Calculated properties

compound; symmetry; functional; remark; energy of H2O's fragments side by side in r2SCAN [eV]
(001) tetragonal Bi1 Ca1 In2 surface; P4/mmm, tetragonal; DFT-r2SCAN; on the CaBi side of (001), O next to Ca, H to Ca and In; -0.82
(001) tetragonal C3 Nb2 Ta1 surface; I4/mmm, tetragonal; DFT-r2SCAN; on the TaC side of (001), O next to Ta, H to C; -0.64